Computed values

crystal  space group  theory  result
RbTl2UCl6  No. 146  r2SCAN+U  mean Bader basin volume (Rb) 28.4 Å³; mean Bader basin volume (Tl) 34.2 Å³; mean Bader basin volume (U) 22.2 Å³; mean Bader basin volume (Cl) 36.5 Å³
MnAsTe4  No. 10  r2SCAN+rVV10  mean Bader basin volume (Mn) 12.1 Å³; mean Bader basin volume (As) 19.5 Å³; mean Bader basin volume (Te) 33.6 Å³
AmTaN3  No. 62  DFT (r2SCAN)  mean Bader basin volume (Am) 16.4 Å³; mean Bader basin volume (Ta) 9.4 Å³; mean Bader basin volume (N) 12.3 Å³
Na2MgZr2Te6  No. 12  r2SCAN+rVV10  mean Bader basin volume (Na) 9.9 Å³; mean Bader basin volume (Mg) 6.7 Å³; mean Bader basin volume (Zr) 15.1 Å³; mean Bader basin volume (Te) 46.3 Å³
Na3O(OH)  Ima2  DFT (r2SCAN)  mean Bader basin volume (Na) 9.5 Å³; mean Bader basin volume (O) 24.6 Å³; mean Bader basin volume (H) 5.3 Å³
Ta6NiGa2  No. 189  DFT (r2SCAN)  mean Bader basin volume (Ta) 16.5 Å³; mean Bader basin volume (Ni) 15.0 Å³; mean Bader basin volume (Ga) 17.3 Å³
VW3Mo6  No. 11  DFT (r2SCAN)  mean Bader basin volume (V) 10.8 Å³; mean Bader basin volume (W) 16.6 Å³; mean Bader basin volume (Mo) 15.7 Å³
Pd12Au3In  P4/mmm  DFT (r2SCAN)  mean Bader basin volume (Pd) 15.4 Å³; mean Bader basin volume (Au) 17.2 Å³; mean Bader basin volume (In) 14.2 Å³
BaCoRuAs2  No. 119  DFT (r2SCAN)  mean Bader basin volume (Ba) 26.1 Å³; mean Bader basin volume (Co) 13.2 Å³; mean Bader basin volume (Ru) 18.1 Å³; mean Bader basin volume (As) 22.6 Å³
NaAgZrTe3  No. 11  r2SCAN+rVV10  mean Bader basin volume (Na) 10.4 Å³; mean Bader basin volume (Ag) 20.8 Å³; mean Bader basin volume (Zr) 15.1 Å³; mean Bader basin volume (Te) 40.5 Å³
ThSe3  No. 11  r2SCAN+rVV10  mean Bader basin volume (Th) 21.1 Å³; mean Bader basin volume (Se) 31.7 Å³
MgSbS2Br  C2/m  r2SCAN+rVV10  mean Bader basin volume (Mg) 5.8 Å³; mean Bader basin volume (Sb) 21.8 Å³; mean Bader basin volume (S) 27.3 Å³; mean Bader basin volume (Br) 34.0 Å³
BaMnSe2  No. 14  r2SCAN+rVV10  mean Bader basin volume (Ba) 27.6 Å³; mean Bader basin volume (Mn) 14.8 Å³; mean Bader basin volume (Se) 36.7 Å³
Sr3Au3Zn8  C2/m  DFT (r2SCAN)  mean Bader basin volume (Sr) 18.2 Å³; mean Bader basin volume (Au) 27.9 Å³; mean Bader basin volume (Zn) 18.0 Å³
Rb2SiTe3  No. 12  r2SCAN+rVV10  mean Bader basin volume (Rb) 31.2 Å³; mean Bader basin volume (Si) 16.2 Å³; mean Bader basin volume (Te) 54.2 Å³
antiperovskite Mn3NiN  No. 221  DFT (r2SCAN)  mean Bader basin volume (Mn) 11.1 Å³; mean Bader basin volume (Ni) 15.9 Å³; mean Bader basin volume (N) 9.1 Å³
Hf5FeSb2  No. 140  DFT (r2SCAN)  mean Bader basin volume (Hf) 17.2 Å³; mean Bader basin volume (Fe) 19.6 Å³; mean Bader basin volume (Sb) 29.2 Å³
Pd2AuF6  No. 12  r2SCAN+rVV10  mean Bader basin volume (Pd) 16.1 Å³; mean Bader basin volume (Au) 18.1 Å³; mean Bader basin volume (F) 13.1 Å³
Pd6PtAg5  Immm  DFT (r2SCAN)  mean Bader basin volume (Pd) 16.0 Å³; mean Bader basin volume (Pt) 17.7 Å³; mean Bader basin volume (Ag) 15.3 Å³
NaTl2CaBr5  Cmc21  r2SCAN+rVV10  mean Bader basin volume (Na) 9.8 Å³; mean Bader basin volume (Tl) 32.1 Å³; mean Bader basin volume (Ca) 13.9 Å³; mean Bader basin volume (Br) 39.8 Å³
Pd5GaBi  No. 123  DFT (r2SCAN)  mean Bader basin volume (Pd) 17.1 Å³; mean Bader basin volume (Ga) 12.0 Å³; mean Bader basin volume (Bi) 22.4 Å³
NaBaPdF6  No. 5  DFT (r2SCAN)  mean Bader basin volume (Na) 7.9 Å³; mean Bader basin volume (Ba) 26.6 Å³; mean Bader basin volume (Pd) 12.4 Å³; mean Bader basin volume (F) 16.9 Å³
NiAgIn  No. 63  DFT (r2SCAN)  mean Bader basin volume (Ni) 13.5 Å³; mean Bader basin volume (Ag) 17.6 Å³; mean Bader basin volume (In) 17.0 Å³
Mg16CuAl12  No. 8  DFT (r2SCAN)  mean Bader basin volume (Mg) 8.0 Å³; mean Bader basin volume (Cu) 29.6 Å³; mean Bader basin volume (Al) 33.6 Å³